First-principles data

* hexagonal SrCuSi in P63/mmc: LDA calculated band gap 0.00 eV
* Ni2SiO4 spinel: r2SCAN energy of formation -1.96 eV per atom [observed: formation enthalpy -328 kcal/mol (spinel, 298 K)]
* orthorhombic Nb2RhIr5 in Pbam: r2SCAN mean interband ε2 from 800 to 2500 nm 30
* orthorhombic Zr6RuN4 in Cmcm: r2SCAN permittivity at 633 nm (ε1) -6.4, permittivity at 633 nm (ε2) 17
* tetragonal CaNi2Cu4 in I4/mmm: r2SCAN nearest neighbours (Ni–Ni) 2.40 Å, nearest neighbours (Cu–Cu) 2.43 Å, nearest neighbours (Ca–Cu) 2.68 Å
* tetragonal BaAg2In6 in P4/mmm: r2SCAN resistivity times mean free path along worst axis 33.1 ×10⁻¹⁶ Ω m²
* orthorhombic Ba2CuZn3 in Fmmm: r2SCAN unscreened plasma energy of free electrons 4.23 eV, least unscreened plasma energy over polarisations 3.88 eV, lowest plasmon 7.59 eV, plasmonic quality −ε1/ε2 at 633 nm 1.3, sunlight absorbed by an opaque piece 30 %, daylight through a 10 nm film 46 %
* tetragonal CaY2In3 in P4/mmm: r2SCAN shear modulus 26.4 GPa, Young's modulus 67.7 GPa, Poisson ratio 0.28, density 5.77 g/cm³, hydrostatic bulk modulus 52.3 GPa, universal anisotropy index 3.0
* Ta2WMo8 in C2/m, (100) surface, 15.5 Å film: r2SCAN surface energy 3.44 J/m²
* monoclinic Cs2NaMnO4 in P21/m: r2SCAN+U mean electron mass 13.00 electron masses
* rhombohedral V3Mn4Si in R-3m: r2SCAN bulk modulus 115 GPa
* orthorhombic NiPdGa in Pnma: r2SCAN elastic constant (C44) 67.7 GPa, elastic constant (C55) 33.8 GPa, elastic constant (C66) 74.2 GPa
* rhombohedral KTlPb2Cl6 in R3: r2SCAN+rVV10 energy above hull 56 meV/atom, cohesive energy 3.27 eV/atom, density 4.51 g/cm³, formation energy with spin-orbit coupling -1.457 eV/atom
* ZrCrNi4Te6 in Pm: r2SCAN+rVV10 (remark: doubtful) density 6.825 g/cm³, mean distance to the nearest neighbour 2.551 Å, lattice constant a 7.456 Å, lattice constant b 3.827 Å, lattice constant c 10.14 Å, β of the conventional cell 106.0 °
* cubic In8IrO8 in Fm-3m: r2SCAN unscreened plasma energy of free electrons 1.01 eV, lowest plasmon 13.57 eV, sunlight absorbed by an opaque piece 78 %, daylight through a 10 nm film 81 %, mean interband ε2 from 800 to 2500 nm 4.8
* trigonal ZrHf2S2Se4 in P-3m1: AK13 mean electron mass 0.63 electron masses
* monoclinic HfSn2S2Se4 in C2/m, isolated sheet, 2-layer: HSE06+D3 mean distance to the nearest neighbour 2.622 Å, height between the outermost atoms 9.555 Å, mean spacing of the layers 6.373 Å
* V3MnFe2 in Cmmm: r2SCAN net moment 0.30 μB per atom
* BaS4O13 in C2/c, electrons: r2SCAN with spin–orbit coupling Seebeck coefficient at 300 K (doping 1e+18 per cm³) -469 μV/K, Seebeck coefficient at 300 K (doping 1e+19 per cm³) -275 μV/K, Seebeck coefficient at 300 K (doping 1e+20 per cm³) -108 μV/K, Seebeck coefficient at 300 K (doping 1e+21 per cm³) -19 μV/K
* orthorhombic Ag2SiSe3 in Cmc21: DD-r2SCANH calculated smallest direct gap 2.003 eV
* Rh9Ir2Zn in P4/mmm: r2SCAN elastic constant (C11) 435 GPa, elastic constant (C12) 204 GPa, elastic constant (C13) 200 GPa, elastic constant (C33) 414 GPa, elastic constant (C44) 170 GPa, elastic constant (C66) 184 GPa
* orthorhombic BaLaMnS4 in Cmcm: r2SCAN with spin–orbit coupling magnetic anisotropy constant 0.064 MJ/m³, magnetic anisotropy energy 0.066 meV per magnetic atom, magnetic anisotropy field 0.57 T, magnetic hardness parameter 1.01, bound on the energy product 16 kJ/m³, spin magnetisation 0.28 T
* CaTe2 in Pa-3: r2SCAN+rVV10 net moment 0.00 μB per atom
* orthorhombic ZnSnP14 in Pnma, -3% strain applied along the [010] axis: r2SCAN volume 20.8 Å³ per atom